Calculated properties

Pd8Ni2Mn in #12
functional: r2SCAN with spin–orbit coupling
anisotropy constant K: 0.25 MJ/m³
magnetocrystalline anisotropy energy: 0.083 meV per magnetic atom
anisotropy field Ba: 0.99 T
dimensionless magnetic hardness (κ): 0.88
upper limit of the energy product: 82 kJ/m³
spin magnetization: 0.64 T